Crystal	Symmetry	System	Theory	Result
PdPt9Cu2	P4/mmm, no. 123	-	DFT (r2SCAN)	average Pd Bader charge 0.18 e; average Pt Bader charge -0.13 e; average Cu Bader charge 0.50 e
U3Fe2C5	I4/mmm, no. 139	-	DFT (r2SCAN)	unscreened Drude plasma energy 2.47 eV; minimum unscreened ħω_p over polarizations 1.21 eV; lowest-energy plasmon 17.93 eV; absorptance averaged over the solar spectrum in the opaque limit 49 %; luminous transmittance of a 10 nm thick film 27 %; width of the hyperbolic region 0.00 eV
TaMo2	Cmmm, no. 65	-	HISS	calculated VBM–CBM gap 0.00 eV
YPt2(100)/SrMg2As2(0001) stack	-	-	r2SCAN+rVV10	shortest interfacial contact distance 2.46 Å; interface dipole Δ 0.66 eV
orthorhombic Al2Mo3O12	-	Mn dopant on a Mo site, Wyckoff position 8d at (0.15, 0.1, 0.38)	r2SCAN with HSE06 band edges	(0/-) CTL above the VBM 3.00 eV; (0/-) CTL below the CBM 2.29 eV
KSbH2Br8	P-1, no. 2	-	r2SCAN+rVV10 shifted to the HSE06 gap	calculated absorption onset relative to the band gap 0.07 eV; photon energy hν at the 10 per micron onset of direct absorption 2.40 eV; α_dir(589 nm) 3.4 per μm; ideal solar conversion efficiency of a 0.5 micron thick PV cell without phonon-assisted absorption 21.7 %
TaNi6Cd	P4/mmm, no. 123	-	DFT (PBEsol)	volume per atom 12.1 Å³/atom
Li2YScTe4	P2/m, no. 10	-	r2SCAN+rVV10	electron density-of-states effective mass 1.1 mₑ; effective density of states in the conduction band at room temperature 3.1e+19 cm^-3; energy separation between the two lowest conduction bands 0.02 eV; effective mass of a hole (m*h) 0.50 mₑ; valence band DOS mass 1.1 mₑ; 300 K effective density of valence-band states NV 3e+19 cm^-3
bilayer with WS2 on top of HfNCl	-	-	HSE06 with r2SCAN's spin-orbit shift	calculated energy gap of HfNCl 3.37 eV; calculated energy gap of WS2 2.04 eV
C6H12O12·2H2O	P-1	-	r2SCAN+rVV10	effective mass of electrons 0.69 mₑ
MgSb2Te4	R-3m, no. 166	temperature: 300, bands: hse06, carriers: electrons, doping: 19	strained cells' stresses (r2SCAN+rVV10)	input longitudinal modulus for the AMSET calculation 56 GPa
Nb2MnPd9	P4/mmm, no. 123	-	DFT (r2SCAN)	K0 192 GPa